Calculated properties

Q: What does r²SCAN give for ZnMoN2 (P63mc)?
A: The unit cell volume is 84.00 Å³ and the number of formula units Z is 2.

Task: estimate the WC result for orthorhombic NiGe (Pnma).
Answer: conventional cell volume (8 atoms) 105.7 Å³ and volume per atom 13.22 Å³

Task: estimate the r²SCAN+D3(BJ) result for AuPS2 (Cm).
Answer: unit cell volume 173.1 Å³ and number of formula units Z 2

Q: What does GGA-PBEsol give for SnSiO4 (I41md)?
A: The volume of the conventional unit cell (24 atoms) is 240.9 Å³.